Computed values

DFT (r2SCAN) predicts that ZrGe2 (space group Fddd) has a states at the Fermi level per eV per atom of its element (Zr 4d) of 0.57, a states at the Fermi level per eV per atom of its element (Ge 4s) of 0.019 and a states at the Fermi level per eV per atom of its element (Ge 4p) of 0.17. r2SCAN with HSE06 band edges predicts that an As interstitial (As(i)) in ferroelectric TaLiO3 (space group R3c) (in the growth environment that most promotes this defect) has a formation energy with Fermi level at valence band top (charge +5) of -11.90 eV, a formation energy with Fermi level at valence band top (charge +4) of -8.97 eV, a formation energy with Fermi level at valence band top (charge +3) of -6.66 eV, a formation energy with Fermi level at valence band top (charge +2) of -2.23 eV, a formation energy with Fermi level at valence band top (charge 0) of 6.63 eV and a formation energy with Fermi level at valence band top (charge -1) of 10.46 eV. DFT (r2SCAN) gives xenotime TbPO4 (absolute temperature 600 K) a median free path (heat carriers) of 33 nm, a median speed (heat carriers) of 3.5 km/s and a median lifetime (heat carriers) of 9.0 ps. GW (G0W0@r2SCAN) predicts that Mo2V2O11 (space group R-3m) has a quasiparticle weight at valence top of 0.67 and a quasiparticle weight at conduction bottom of 0.69. r2SCAN shifted to the HSE06 gap + spin-orbit coupling predicts that LaIClF (space group R3m) has an onset of direct absorption at 1 per μm of 3.83 eV, a calculated onset above band gap of 0.05 eV, an onset of direct absorption at 10 per μm of 4.43 eV, a direct absorption at 589 nm of 0.00 per μm and an efficiency of an ideal solar cell 0.5 μm thick by direct absorption of 0.2 %. G0W0 with the Bethe-Salpeter equation (from r2SCAN) gives ZnLa2O4 (space group Pnma) a calculated optical gap by G0W0 and the Bethe-Salpeter equation of 4.33 eV, an energy of the lowest direct exciton by G0W0 and the Bethe-Salpeter equation of 4.39 eV and a calculated binding energy of the exciton that the optical gap counts of 0.46 eV. r2SCAN with HSE06 band edges predicts that substitutional S on the F site (SF) in RhZnF5 (space group C2/c) (Wyckoff position 4e at (0, 0.12, 0.25)) has a zero phonon line (hole capture at charge -1) of 2.15 eV and an emission peak if radiative (hole capture at charge -1) of 1.46 eV. GW (G0W0@HSE06) predicts that Sn2Te5 (space group C2/m) has a calculated band gap of 0.46 eV. hybrid DFT (HSE06) gives Rb2Al2BiAsH2 (space group Pc) (2 + 2 superlattice) a mean distance from Bi to its 3 nearest neighbours of 2.767 Å and a mean distance from As to its 3 nearest neighbours of 2.490 Å. hybrid DFT (HSE06) gives ReLiO3(11-20) (space group R3c) (7.6 Å thin film) a calculated band gap of 0.00 eV. r2SCAN+rVV10 predicts that InBi3Tl4S8 (space group R-3m) has an electrons per atom (filled shells, Tl 6s) of 1.9, a band centre from the valence band top (filled shells, Tl 6s) of -4.81 eV, an electrons per atom (filled shells, Tl 6p) of 1.0, an electrons per atom (filled shells, Bi 6s) of 2.0, a band centre from the valence band top (filled shells, Bi 6s) of -10.33 eV and an electrons per atom (filled shells, Bi 6p) of 2.2. DFT (r2SCAN) gives Sr2Fe4CP3 (space group Amm2) a states at the Fermi level of 0.32 per eV per atom.